DFT results

Task: estimate the r2SCAN+rVV10 result for triclinic Sn4As2Se [P-1, no. 2].
Answer: volume 24.9 Å³ per atom